DFT results

formula & symmetry & functional & result \\
\hline
AgTe$_{2}$ & C2/m & r2SCAN+rVV10 & cell volume (6 atoms) 163.4 Å³ \\
Fe$_{4}$Pt$_{5}$ & I4/mmm & DFT (r2SCAN) & unit cell volume (Z = 2) 255.8 Å³ \\
Li2CdPb & F-43m & DFT (r2SCAN) & unit cell volume (16 atoms) 329.5 Å³ \\
LiNa$_{3}$O$_{8}$S$_{2}$ & P-3m1 & r2SCAN+rVV10 & unit cell volume 154.3 Å³; number of formula units Z 1 \\
alpha-cristobalite silicon(IV) oxide & P4$_{1}$2$_{1}$2 & DFT (LDA) & unit cell volume 169.2 Å³; number of formula units Z 4 \\
S$_{3}$SeSnTi & Pm & rVV10 & volume of the conventional unit cell 273.5 Å³; number of atoms in the cell 12 \\
O$_{6}$Pb$_{2}$SnTi & Pmm2 & DFT-PBEsol & cell volume (Z = 1) 131.5 Å³ \\
LuO$_{4}$W & I4$_{1}$/a & DFT-PBEsol & conventional cell volume 282.3 Å³; number of atoms in the cell 24 \\
ditantalum pentoxide (Ta$_{2}$O$_{5}$) & C2/m & DFT (r2SCAN) & unit cell volume (14 atoms) 193.3 Å³ \\
Fe$_{2}$PtSn & I4/mmm & DFT (r2SCAN) & conventional cell volume (8 atoms) 122.9 Å³; volume per atom 15.36 Å³ \\
AgKPt & Imma & DFT (r2SCAN) & cell volume (Z = 4) 253.6 Å³; volume per atom 21.13 Å³ \\
delafossite copper(I) gallium oxide & - & revPBE+D3 & cell volume V (hexagonal axes, 12 atoms) 132.8 Å³ \\
calcium magnesium silicide (CaMgSi) & P6$_{3}$mc & DFT (r2SCAN) & cell volume 137.1 Å³; number of formula units Z 2; volume per atom 22.85 Å³ \\
Hf$_{2}$IrPd & Fm-3m & WC & cell volume (Z = 4) 279.7 Å³ \\
Cd$_{4}$S$_{3}$Se & P-43m & Stillinger-Weber (force field) & cell volume (8 atoms) 204.2 Å³ \\
BInTi$_{3}$ & Pm-3m & DFT (LDA) & cell volume V 76.63 Å³; number of atoms in the cell 5; volume per atom 15.33 Å³ \\